NaBa3N (P63/mmc) by r2SCAN+rVV10 -> share of sunlight that a flat surface absorbs 55 %, plasmonic quality −ε1/ε2 at 633 nm 0.42, reflectance at 633 nm 41 %